DFT results

crystal	functional	hole Fröhlich polaron binding energy [meV]	binding energy Eb of the Frohlich electron polaron [meV]
calciotantite (CaTa₄O₁₁)	r²SCAN	350	456